SevenNet-0 (machine-learned potential) gives CsYLuF7 (Amm2) a lowest zone-center optical phonon frequency (negative if imaginary) of 53.63 1/cm.
r2SCAN+rVV10 gives tetragonal BaSrTi2O6(110) [perovskite (100)] grown on cubic Ge(100) a work per unit area to separate the interface into two free surfaces of 1.07 J/m², a shortest interatomic distance across the interface of 1.98 Å and a dipole potential step across the interface of -0.36 eV.
hybrid DFT (HSE06) predicts that the (001) surface of SrCu2SiS4 (I-42m) (ending in half a plane of Cu over 2 S, from the bulk band edges) has a surface ionization potential of 5.7 eV.
DFT (r2SCAN) gives orthorhombic La2RhIrIn4 (Amm2) an average Bader charge of La of 1.41 e, an average Bader charge of Rh of -1.20 e, an average Bader charge of Ir of -1.56 e and an average Bader charge of In of -0.01 e.
GFN1-xTB (tight binding) gives S substituting for Se (site 1 of 3) in MgZr4Se8 (C2/m) (1 in 16) (remark: doubtful: it relaxed to a cell whose proportions differ from the given one's by over 8%) a near-Fermi-level density of states (DOS, window half-width ≈ 0.4 eV) of 1.944 states/eV per atom.
DFT (r2SCAN) gives cubic CaAu5 (F-43m) a bulk elastic modulus of 114 GPa.
DFT (r2SCAN) gives monoclinic Ca6Ag3Si5 (Cm) a DOS(EF) of 0.38 per eV per atom.
r2SCAN+U predicts that rhombohedral NiSc2SnO6 (R3) has an elastic constant C15 of -1.9 GPa.
HSE06 + SOC gives hole-type charge carriers in monoclinic SrSb2O4 (C2/m) a Seebeck coefficient α for a doping density of 1e+18/cm³ at 300 K of 596 uV/K, a Seebeck coefficient α for a doping density of 1e+19/cm³ at 300 K of 398 uV/K, a Seebeck coefficient α for a doping density of 1e+20/cm³ at 300 K of 202 uV/K and a Seebeck coefficient α for a doping density of 1e+21/cm³ at 300 K of 49 uV/K.
DFT (PBEsol) gives ScAuSn (P-6m2) a polycrystalline longitudinal sound velocity of 4.048 km/s, a polycrystalline transverse sound velocity of 2.114 km/s and a Debye characteristic temperature from elastic data of 258.8 K.
DFT (r2SCAN) gives tetragonal TiZn2In (P4/mmm) an occupation n_3d per Ti atom of 3.3, a normalized first moment of the occupied Ti 3d projected density of states about EF of -1.30 eV, an occupation n_3d per Zn atom of 9.9, a normalized first moment of the occupied Zn 3d projected density of states about EF of -7.41 eV, an occupation n_5s per In atom of 1.4 and a normalized first moment of the occupied In 5s projected density of states about EF of -6.20 eV.
hybrid DFT (HSE06) predicts that tetragonal NbP2Se8 (P-4n2) has a calculated Eg of 1.7 eV.